DFT results

formula & symmetry & theory & remark & total magnetic moment [μB per formula unit] \\
\hline
SiB20P20 & I-4m2 & DFT (r2SCAN) & - & 0.00 \\
GeMn$_4$Pd$_4$ & I4/mmm & r2SCAN+rVV10 & not the ground state & 17.31 \\
Fe$_2$GePY & I4mm & DFT (r2SCAN) & - & 4.97 \\
F$_6$MnSn & Fm-3m & PBEsol+U & not the ground state & 5.00 \\